When ReFeB2 (Amm2, No. 38) is calculated with r2SCAN, the lowest ω_opt(Γ) (< 0 if imaginary) is 169.2 cm⁻¹.

When Fm-3m GdSb(100) on Pnnm OsAs2(101) is calculated with r²SCAN+rVV10, the shortest interatomic distance across the interface is 2.71 Å and the interfacial dipole energy is -0.641 eV.

When TiMnIr2 (P4/mmm, No. 123) is calculated with r2SCAN, the avg. Bader charge (Ti) is 1.59 e, the avg. Bader charge (Mn) is 0.84 e and the avg. Bader charge (Ir) is -1.22 e.

We ran r²SCANh on Bi2ZnO4 (P4/ncc, No. 130) and found that its calculated direct gap Eg^dir is 3.33 eV, its calculated band gap in the presence of spin-orbit coupling is 3.20 eV, its mass density is 8.34 g/cm^3 and its signed distance to the hull of all other phases (positive above) is 73 meV atom⁻¹.

We ran r²SCAN+rVV10 with HSE06 band edges on an YMg(100) (Pm-3m) contact on IrP3(100) (Im-3) (remark: this method failed a lab check: a barrier's change between two metals on one substrate) and found that its electron injection barrier is 1.17 eV and its hole injection barrier is -0.47 eV.

When FrCrV2O7 (P2/c, No. 13) is calculated with r²SCAN+U, the net spin moment is 0.27 μ_B/atom.

When LaIr2Al9 (I4_1/amd, No. 141) is calculated with r2SCAN, the reflectance at 450 nm is 57 %, the reflectance at 550 nm is 58 %, the reflectance at 633 nm is 58 % and the reflectance at 650 nm is 59 %.

When Rb2TeSeS4 (P1, No. 1) (uniaxial strain ∥ [001]: +2.4%) is calculated with PBEsol, the elastic strain energy is 0.603 meV atom⁻¹ and the uniaxial tensile stress (negative in compression) is 0.254 GPa.

We ran HSE06 on CsRb4F5 (C2/m, No. 12) and found that its calculated direct gap Eg^dir is 7.67 eV and its calculated band gap in the presence of spin-orbit coupling is 7.49 eV.

When K2AuP (Cmcm, No. 63) (T = 300 K) is calculated with r²SCAN+rVV10, the phonon thermal conductivity (κph) is 1.4 W m-1 K-1, the κL (isotopically pure) is 1.4 W m-1 K-1, the lattice thermal conductivity at a grain size of 100 nm is 1.1 W m-1 K-1, the phonon thermal diffusivity is 0.97 mm²/s, the CV is 1.46 MJ/(m³ K) and the specific-heat-weighted anharmonic phonon linewidth in percent of frequency is 3.6.

When C9H19ClN2O2S2Si (Pc) is calculated with r²SCAN+rVV10, the me* at 15° from a is 16 m_0 and the me* along b is 18 m_0.

When ZnInAsSe (R3m, No. 160) is calculated with r²SCAN + spin-orbit coupling (remark: The undoped crystal's own electrons and holes change the coefficient by 10 μV/K or more up to 10¹⁹ per cm³ at 900 K, and the second set's often at heavier doping and lower temperature too. Those values hang on the gap, and on giving electrons and holes the same relaxation time. r2SCAN usually makes a gap too narrow. HSE06 gives these bands a gap of 0.90 eV), the intrinsic σ/τ along the a axis at 300 K is 2.4e-05 ×10¹⁸ per Ω m s, the intrinsic σ/τ along the a axis at 600 K is 0.014 ×10¹⁸ per Ω m s, the intrinsic σ/τ along the a axis at 900 K is 0.15 ×10¹⁸ per Ω m s, the intrinsic c-axis conductivity normalised by the relaxation time τ at 300 K is 1.4e-05 ×10¹⁸ per Ω m s, the intrinsic c-axis conductivity normalised by the relaxation time τ at 600 K is 0.0092 ×10¹⁸ per Ω m s and the intrinsic c-axis conductivity normalised by the relaxation time τ at 900 K is 0.11 ×10¹⁸ per Ω m s.

When Ba6OSe3S2 (C2/m, No. 12) is calculated with r²SCAN and r²SCAN+rVV10 (remark: has imaginary modes), the ε_inf is 4.65, the refraction index is 2.16, the linear birefringence is 0.003, the R (below Eg) is 0.134, the electronic dipole polarizability is 50.7 Å³ per formula unit and the max. polar LO freq. is 265 cm⁻¹.

When PbSn2GeTe4 (P2/m, No. 10) is calculated with r²SCAN+rVV10, the VB1–VB2 splitting is 0.25 eV.

When a Ba vacancy in Ba3ZnPtO6 (R-3c, No. 167) is calculated with HSE06 (remark: further charges may be stable), the (1-/2-) level relative to the valence band maximum is 0.67 eV and the (1-/2-) level's depth below the conduction band minimum is 3.64 eV.

We ran r2SCAN on Sr2IrCuGa4 (Amm2, No. 38) and found that its average Bader volume of Sr is 19.7 Å3, its average Bader volume of Ir is 25.9 Å3, its average Bader volume of Cu is 17.8 Å3 and its average Bader volume of Ga is 21.3 Å3.